Computed values

Ca2Zn2Bi3 (C2/m) was studied in r2SCAN+rVV10, where its mean Bader basin volume (Ca) equals 15.3 Å³, its mean Bader basin volume (Zn) equals 19.2 Å³ and its mean Bader basin volume (Bi) equals 41.5 Å³.

Within HSE03, hexagonal Fe1 Pt5(10-10) surface (P-62m) (t_film = 12.4 Å) (remark: doubtful: it includes the strain energy of another functional's geometry) is found to have a surface energy of 2.1 J/m².

Within DFT (r2SCAN), α-rubidium azide is found to have an electron mass (in the ab plane) of 0.87 m_e and an electron mass (along c) of 3.3 m_e.

monoclinic F1 Mo2 O7 Sc1 (P2/c) was studied in DFT (r2SCAN), where its elastic constant (C44) equals 62.0 GPa, its elastic constant (C55) equals 43.7 GPa, its elastic constant (C66) equals 28.1 GPa, its elastic constant (C15) equals 1.4 GPa, its elastic constant (C25) equals 2.2 GPa and its elastic constant (C35) equals -4.2 GPa.

Nitrogen at an interstitial site in ferroelectric lithium tantalate was studied in hybrid DFT (HSE06), where its zero phonon line (electron capture at charge +3) equals 3.05 eV, its mean phonon energy (electron capture at charge +3) equals 102 meV, its classical barrier to nonradiative capture (electron capture at charge +3) equals 0.31 eV and its emission peak if radiative (electron capture at charge +3) equals 1.43 eV.

orthorhombic Al11 Ge1 Zr4 (Pmmm) was studied in DFT (r2SCAN), where its plasma energy equals 4.3 eV, its root mean square Fermi speed equals 0.64 ×10⁶ m/s, its states of both spins at Fermi level equals 0.30 per eV per atom, its electron phonon coupling lambda equals 0.29, its transport electron phonon coupling equals 0.32 and its phonon energy below which half of the transport coupling lies equals 22 meV.

monoclinic Lu5 O12 Os2 (C2/m) was studied in DFT (r2SCAN), where its sizes of spin moments (with spin-orbit coupling, Os) equals 0.66 μB.

Within rVV10, hexagonal Ag1 Au1 Zn2 Zr2 (P-6m2) (under 5 GPa) is found to have a density of states within about 0.2 eV of the Fermi level of 0.536 states/eV per atom.

P4/mmm FePt(001) on F-43m InP(100) was studied in r2SCAN+rVV10 with HSE06 band edges (remark: this method failed a lab check: a barrier's change between two metals on one substrate), where its electron barrier equals 0.75 eV and its hole barrier equals 0.63 eV.

orthorhombic sodium cadmium phosphate (Pnma) (T = 600 K) was studied in DFT (r2SCAN), where its lattice thermal conductivity (a) equals 1.3 W/(m K), its lattice thermal conductivity (b) equals 1.9 W/(m K) and its lattice thermal conductivity (c) equals 1.6 W/(m K).

PtAu2Sn3 (R-3c) was studied in DFT (r2SCAN), where its electrons per atom (filled shells, Pt 5d) equals 9.1, its band centre from the Fermi level (filled shells, Pt 5d) equals -3.55 eV, its electrons per atom (filled shells, Au 5d) equals 9.6, its band centre from the Fermi level (filled shells, Au 5d) equals -5.32 eV, its electrons per atom (filled shells, Sn 5s) equals 1.6 and its band centre from the Fermi level (filled shells, Sn 5s) equals -7.35 eV.

Within r2SCANh, orthorhombic As1 Sb1 Se3 (Pnma) is found to have a theoretical least direct gap of 1.14 eV, a theoretical band gap with spin-orbit coupling of 1.04 eV, a density of 5.27 g/cm³ and an energy above competing phases of 38 meV/atom.